Calculated properties

HSE06 hybrid DFT run on BaLa3Zn2 [P4mm] finished: C44 = 18.43 GPa, polycrystalline Poisson's ratio ν (Hill average) = 0.226, polycrystalline longitudinal sound velocity = 3.112 km s⁻¹, shear sound speed (polycrystalline) = 1.851 km s⁻¹, θ_D from elastic constants = 188.0 K